crystal	space group	functional	lowest optical phonon at the zone centre (negative if imaginary) [cm⁻¹]
Ag3 Cu2 Ni1 Sn2	Amm2	SevenNet-0 (machine-learned potential)	14.17
Sr2CdO3	Imm2	AM05	65.94
Nb2 Pt1 V1	P4_2/mmc	PET-OMat-S (machine-learned potential)	94.22
MnFeCoSi	F-43m	BEEF-vdW	258.0